| compound | space group | case | functional | remark | result |
|---|---|---|---|---|---|
| CoMnPtV | Pmmm, no. 47 | - | PBEsol+DMFT | - | largest persistent d-electron local moment in the paramagnet 1.537 μ_B; maximum equal-time d-shell moment 2.489 μ_B; quasiparticle mass enhancement 2.712 |
| Ti3Zn2O | - | (001) film, about 8 Å thick (on the ordered crystal's own axes) | PBEsol+DMFT | - | largest persistent d-electron local moment in the paramagnet 0.533 μ_B; maximum equal-time d-shell moment 1.758 μ_B; quasiparticle mass enhancement 1.409 |
| Pt7Ni | Fm-3m | +2% biaxial strain in the (001) plane, other dimensions held | PBEsol+DMFT | - | largest persistent d-electron local moment in the paramagnet 0.838 μ_B; maximum equal-time d-shell moment 1.060 μ_B |
| NbSe5V | C2, no. 5 | - | PBEsol+DMFT | - | largest persistent d-electron local moment in the paramagnet 0.476 μ_B; maximum equal-time d-shell moment 1.928 μ_B; quasiparticle mass enhancement 1.318 |
| Cr2MnO8Ta | Cm, no. 8 | - | PBEsol+DMFT | - | largest persistent d-electron local moment in the paramagnet 2.931 μ_B; maximum equal-time d-shell moment 3.112 μ_B |
| niobium disulphide | Pa-3, no. 205 | - | PBEsol+DMFT | - | largest persistent d-electron local moment in the paramagnet 0.538 μ_B; maximum equal-time d-shell moment 1.740 μ_B; quasiparticle mass enhancement 1.444 |
| Ti2GaC MAX phase | P63/mmc | - | PBEsol+DMFT | - | largest persistent d-electron local moment in the paramagnet 0.041 μ_B; maximum equal-time d-shell moment 1.549 μ_B |
| Ag7Co | Fm-3m, no. 225 | - | PBEsol+DMFT | not the ground state | largest persistent d-electron local moment in the paramagnet 1.892 μ_B; maximum equal-time d-shell moment 1.964 μ_B |
| NiAgSn6 | R-3 | - | PBEsol+DMFT | - | largest persistent d-electron local moment in the paramagnet 0.000 μ_B; maximum equal-time d-shell moment 0.933 μ_B; quasiparticle mass enhancement 1.026 |
| NbSiP | P4/nmm | - | PBEsol+DMFT | - | largest persistent d-electron local moment in the paramagnet 0.063 μ_B; maximum equal-time d-shell moment 1.697 μ_B; quasiparticle mass enhancement 1.042 |
| AgMnTe2 | R3m, no. 160 | - | PBEsol+DMFT | not the ground state | largest persistent d-electron local moment in the paramagnet 3.743 μ_B; maximum equal-time d-shell moment 3.870 μ_B |
| LaNiSb | P63/mmc | +1.2% biaxial strain in the (10-10) plane | PBEsol+DMFT | - | largest persistent d-electron local moment in the paramagnet 0.052 μ_B; maximum equal-time d-shell moment 0.968 μ_B; quasiparticle mass enhancement 1.161 |
| Cu2MnSbS4 | I-42m | neutral Mn vacancy, 32-atom cell | PBEsol+DMFT | - | largest persistent d-electron local moment in the paramagnet 4.457 μ_B; maximum equal-time d-shell moment 4.506 μ_B |
| W2AlNi | Pmm2 | - | PBEsol+DMFT | - | largest persistent d-electron local moment in the paramagnet 0.150 μ_B; maximum equal-time d-shell moment 1.047 μ_B; quasiparticle mass enhancement 1.202 |
| MnS6TiZr2 | R3, no. 146 | - | PBEsol+DMFT | - | largest persistent d-electron local moment in the paramagnet 4.002 μ_B; maximum equal-time d-shell moment 4.102 μ_B |
| Fe5Sn2Si | Cmmm | +1.5% uniaxial strain along [010] | PBEsol+DMFT | not the ground state | largest persistent d-electron local moment in the paramagnet 2.287 μ_B; maximum equal-time d-shell moment 2.568 μ_B; quasiparticle mass enhancement 2.062 |
| MnOZr3 | Pm-3m, no. 221 | -2% [110] uniaxial strain | PBEsol+DMFT | - | largest persistent d-electron local moment in the paramagnet 3.557 μ_B; maximum equal-time d-shell moment 3.717 μ_B |
| monoclinic cobalt metagermanate | - | - | PBEsol+DMFT | - | largest persistent d-electron local moment in the paramagnet 2.882 μ_B; maximum equal-time d-shell moment 2.904 μ_B |
| PdSi2 | Fm-3m, no. 225 | constrained to the PdAl2 lattice | PBEsol+DMFT | - | largest persistent d-electron local moment in the paramagnet 0.013 μ_B; maximum equal-time d-shell moment 0.797 μ_B; quasiparticle mass enhancement 1.008 |
| MnCoCu2Te4 | P-42m | - | PBEsol+DMFT | - | largest persistent d-electron local moment in the paramagnet 3.482 μ_B; maximum equal-time d-shell moment 3.671 μ_B |
| Hf3RhCo2 | P4/mmm | - | PBEsol+DMFT | - | largest persistent d-electron local moment in the paramagnet 0.435 μ_B; maximum equal-time d-shell moment 1.465 μ_B |
| N7V3Zr4 | R3m, no. 160 | - | PBEsol+DMFT | - | largest persistent d-electron local moment in the paramagnet 1.846 μ_B; maximum equal-time d-shell moment 2.384 μ_B |
| MnFe6Ga | P-6m2 | neutral He interstitial, 24-atom cell | PBEsol+DMFT | - | largest persistent d-electron local moment in the paramagnet 1.153 μ_B; maximum equal-time d-shell moment 2.368 μ_B |
| CuMnSc2Si4 | Amm2, no. 38 | - | PBEsol+DMFT | - | largest persistent d-electron local moment in the paramagnet 0.443 μ_B; maximum equal-time d-shell moment 1.923 μ_B; quasiparticle mass enhancement 1.248 |